Simulation summary

H2N–Si(CH2)–Si–NH2 surface dimer
functional: PBE
strain plus steric repulsion energy: 1.26 eV per dimer
ionization potential (IP): 3.47 eV

H–Si–NH–Si(O)–CN dimers at −1% strain
functional: PBE
strain plus steric repulsion energy: 0.93 eV per dimer
ionization potential (IP): 6.25 eV

Cl–Si–O–Si(NH)(O)–F surface dimer (strain ε = +2%)
functional: PBE
strain plus steric repulsion energy: 0.40 eV per dimer
ionization potential (IP): 5.75 eV